Computed values

[r2SCAN+U] Ni2TmSbO6 [R3]: effective DOS Nv (T = 300 K) = 1.4e+21 per cm³, ΔE to next VB (same spin) = 0.00 eV, absolute energy difference between the majority- and minority-spin VBMs = 0.07 eV